PBEsol gives tetragonal AlCuO4Si (I-4) a unit cell volume (14 atoms) of 166.0 Å³.
r2SCAN+rVV10 gives monoclinic As4CoNi3Sc (Pm) a unit cell volume of 1075 Å³ and a number of atoms in the cell of 72.
PBEsol gives MgSnO3 (Pm-3m) a unit cell volume of 65.10 Å³ and a number of atoms in the cell of 5.
HSE06+D3(BJ) predicts that monoclinic GePbS6Se2Zr2 (Cm) has a unit cell volume (24 atoms) of 531.7 Å³ and a volume per atom of 22.15 Å³.
PBE gives 2H-AgCoO2 (P63/mmc) a unit cell volume (Z = 2) of 90.10 Å³.
PBEsol gives hexagonal MgPrZn (P-62m) a unit cell volume (9 atoms) of 206.4 Å³.
r2SCAN+rVV10 gives MgCl2·H2O (Pnma) a unit cell volume of 358.1 Å³ and a number of atoms in the cell of 24.
r2SCAN gives cubic BiCoZr (F-43m) a unit cell volume of 236.5 Å³, a number of formula units Z of 4 and a volume per atom of 19.71 Å³.
GFN1-xTB (tight binding) gives rhombohedral GeSi4 (R-3m) a unit cell volume (hexagonal axes) of 672.2 Å³ and a number of formula units Z of 6.
r2SCAN gives monoclinic PS3Sr (P21/c) a unit cell volume of 484.8 Å³, a number of formula units Z of 4 and a volume per atom of 24.24 Å³.
r2SCAN gives cubic S3SnSr (Pm-3m) a unit cell volume of 125.3 Å³, a number of atoms in the cell of 5 and a volume per atom of 25.07 Å³.
PBEsol predicts that trigonal Cu2PdTe6 (P-31m) has a unit cell volume (9 atoms) of 208.0 Å³ and a volume per atom of 23.12 Å³.